* hexagonal AlN(10-10) covered by corundum-type Mg4Nb2O9(0001): r2SCAN+rVV10 separation work 1.99 J/m2, closest atomic contact across the interface 1.86 angstrom, interface dipole potential step ΔV -2.23 eV
* cubic CoSi(110) covered by rhombohedral PdCoO2(01-12): r2SCAN+rVV10 separation work 2.28 J/m2, closest atomic contact across the interface 1.73 angstrom, work function of PdCoO2 minus that of CoSi -0.10 eV